r2SCAN run on Ti₆FeN₄ (Cmcm, No. 63) finished: magnetization M = 0.00 Bohr magnetons per atom
r2SCAN+rVV10 run on V2Fe3Si (P63/mmc), (10-10) surface, 8.0 Å film (remark: doubtful) finished: magnetization M = 0.83 Bohr magnetons per atom